DFT results

Ba3CaIr2O9 (P-3m1), (01-12) surface, ending in half a plane of O over BaIr by r2SCAN meta-GGA => mean tensile surface stress (τ_11 + τ_22)/2 0.3 N/m
BaCa₄Au₅ (P4/mmm) by r2SCAN meta-GGA => mean Bader charge on barium atoms 1.17 e, mean Bader charge on calcium atoms 1.39 e, mean Bader charge on gold atoms -1.35 e
CsBeBr3 (C2/m) by r2SCAN+rVV10 => atomic volume 31.8 Å3/atom
Hf₄InPC₂ (P6̄m2) by r2SCAN+SOC => density of electronic states g(E) within roughly 0.2 eV on either side of the Fermi level 0.345 states/eV per atom